[DFT (r2SCAN)] BaCdBe2Cl8 (space group R-3): me* = 1.50 m_0
[BLYP] KTlSSe (space group I212121) (remark: doubtful: it relaxed to a cell whose proportions differ from the given one's by over 8%): me* = 0.40 m_0